First-principles data

[r²SCAN+D3(BJ)-ATM] Bi2SbGaTe6 [#160]: unit-cell volume (hexagonal axes) = 978.1 Å³, number of formula units Z = 3
[r²SCAN] cubic rhenium trioxide: unit-cell volume (Z = 1) = 52.56 Å³, volume per atom = 13.14 Å³